Calculated properties

PBEsol+DMFT at 600 K with no U on the anions, paramagnetic, at long wavelengths gives MnSiO₃ in C2/c a static electronic refractive index (DFT+DMFT) of 1.76. Experiment gives MnSiO3 (rhodonite, P-1) a refractive index of 1.733 (at 589 nm).